Task: estimate the PBEsol+DMFT result for a (10-10) film of Ti6SnSb2 (about 12 Å thick (on the ordered crystal's own axes), with Ta for the outermost Ti).
Answer: γ 14.238 mJ/(mol K²)

Q: What does PBEsol+DMFT give for FeCo$_4$Ge (space group C2/m)?
A: The γ is 69.42 mJ/(mol K²).

Task: estimate the PBEsol+DMFT result for Zr$_2$RuPt$_3$Si$_4$ (space group P-4m2) (under 10 GPa pressure).
Answer: γ 7.79 mJ/(mol K²)

Q: What does PBEsol+DMFT give for CoPt$_4$Cd (space group P4/mmm)?
A: The γ is 86.04 mJ/(mol K²).

Task: estimate the PBEsol+DMFT result for Ir$_3$PdCu$_2$ (space group P4mm).
Answer: γ 15.150 mJ/(mol K²)

Task: estimate the PBEsol+DMFT result for RhPt$_4$ (space group I4/m).
Answer: γ 29.480 mJ/(mol K²)

Task: estimate the PBEsol+DMFT result for Co$_5$Ge (space group P-3m1).
Answer: γ 184.38 mJ/(mol K²)

Q: What does PBEsol+DMFT give for a MgRuGa$_2$(010) slab (space group P2$_1$/c) (3.7 Å thick layer)?
A: The γ is 6.492 mJ/(mol K²).

Task: estimate the PBEsol+DMFT result for La3Ni2S6 (space group I4/mmm) (+2.4% biaxial strain in the (001) plane).
Answer: γ 52.02 mJ/(mol K²)

Q: What does PBEsol+DMFT give for Sr2Co4CuSb3 (space group P-4m2)?
A: The γ is 73.42 mJ/(mol K²).

Task: estimate the PBEsol+DMFT result for MnFe$_2$Ni (space group P4/mmm) (biaxial ε$_∥$ = +0.8%, (001) plane).
Answer: γ 42.80 mJ/(mol K²)

Q: What does PBEsol+DMFT give for anti-rutile Ti$_2$N?
A: The γ is 4.413 mJ/(mol K²).

Task: estimate the PBEsol+DMFT result for the (11-20) surface of Ba4Rh2AuZn (space group P-6m2) (4.5 Å film).
Answer: γ 23.672 mJ/(mol K²)

Task: estimate the PBEsol+DMFT result for CoRh$_2$Pt (space group I-4m2) (in the RuRh$_2$Pt lattice).
Answer: γ 41.68 mJ/(mol K²)

Q: What does PBEsol+DMFT give for CuCN$_2$ (space group R-3m) (-4.5% strain applied along the [0001] axis)?
A: The γ is 4.208 mJ/(mol K²).

Q: What does PBEsol+DMFT give for a Ti$_2$TaSn(110) slab (space group P4/mmm) (4.8 Å thick layer)?
A: The γ is 18.440 mJ/(mol K²).

Q: What does PBEsol+DMFT give for Zr$_2$Nb$_2$CN$_3$ (space group Imm2)?
A: The γ is 10.008 mJ/(mol K²).

Q: What does PBEsol+DMFT give for a MoPt$_2$Cu(110) slab (space group P4/mmm) (5.8 Å thick layer)?
A: The γ is 7.936 mJ/(mol K²).

Q: What does PBEsol+DMFT give for Zr4TiTaN6 (space group Amm2) (-1% biaxial strain in the (100) plane)?
A: The γ is 10.16 mJ/(mol K²).

Q: What does PBEsol+DMFT give for Ta$_2$WTiC$_4$ (space group Cmmm)?
A: The γ is 6.096 mJ/(mol K²).

Task: estimate the PBEsol+DMFT result for Cu2Co2TiSnSe8 (space group C2/m).
Answer: γ 8.47 mJ/(mol K²)

Q: What does PBEsol+DMFT give for BaCo$_6$As$_2$ (space group P4/mmm) (+2.4% (001) biaxial strain, out-of-plane dimension fixed)?
A: The γ is 170.10 mJ/(mol K²).

Task: estimate the PBEsol+DMFT result for NiGaP (space group F-43m).
Answer: γ 2.262 mJ/(mol K²)

Q: What does PBEsol+DMFT give for NiSn2Pb2 (space group Immm)?
A: The γ is 7.200 mJ/(mol K²).

Q: What does PBEsol+DMFT give for YFeC$_2$ (space group P4/nmm)?
A: The γ is 12.472 mJ/(mol K²).

Q: What does PBEsol+DMFT give for TiAg3 (space group P63/mmc)?
A: The γ is 21.800 mJ/(mol K²).

Q: What does PBEsol+DMFT give for Fe$_6$AlSnC$_2$ (space group Fm-3m)?
A: The γ is 117.6 mJ/(mol K²).

Q: What does PBEsol+DMFT give for a (100) thin film of Ta$_4$Co$_5$ (around 12 Å thick, {110} surface in the parent cubic setting, substitutional Ru on the outermost Co sites)?
A: The γ is 25.929 mJ/(mol K²).

Task: estimate the PBEsol+DMFT result for TaPd (space group P4/nmm) (biaxial ε$_∥$ = +1.5%, (001) plane).
Answer: γ 2.318 mJ/(mol K²)

Task: estimate the PBEsol+DMFT result for Mo$_4$Si$_3$Ge (space group C2/m).
Answer: γ 15.312 mJ/(mol K²)

Task: estimate the PBEsol+DMFT result for Ru$_2$Co$_5$ (space group R-3m).
Answer: γ 87.85 mJ/(mol K²)

Q: What does PBEsol+DMFT give for NiAu$_2$Zn (space group Pmmm)?
A: The γ is 7.664 mJ/(mol K²).